According to r2SCAN+rVV10, YAg3Cl6 [R-3] has a volume of 24.6 Å³/atom.
At the PET-OMAD-S+D3(BJ) (machine-learned potential) level, a sheet of γ-GaSe [R3m] (3 layers) shows a cleavage energy of 0.51 J/m2.
At the DFT (PBE) level, monoclinic NiCaSi2O6 [No. 15] (-2% uniaxial strain along [001]) shows a largest spin moment on one atom of 1.620 μB, an energy relative to the unstrained cell of 2.356 meV/atom and a uniaxial stress, positive in tension of -3.110 GPa.
At the r2SCAN meta-GGA level, siderite (FeCO3) [R-3c] shows a calculated least direct gap of 1.11 eV.
At the PET-OMat-S (machine-learned potential) level, β1-Cu3Al [Fm-3m] (+1.6% biaxial strain in the (001) plane) shows a volume of 12.4 Å³/atom.
At the DFT (PBEsol) level, a (100) slab of orthorhombic ordered CdS0.8Se0.2 [No. 44] (4.2 Å film) shows a mean distance to the nearest neighbour of 2.462 Å, a distance between the film's outermost nuclei of 3.022 Å and a shortest distance between two atoms of 2.448 Å.
According to HSE06@PBE, a sheet of Sb2SeTe2 (two layers, turned 180°, Te over Sb) (remark: doubtful) has an ionization potential of 5.32 eV.
According to DFT-LDA, K2MgZnF6 [Fm-3m] has a mean electronic relative permittivity of 2.269, a long-wavelength refractive index (mean over directions) of 1.506 and a birefringence (extraordinary less ordinary index) of 0.000.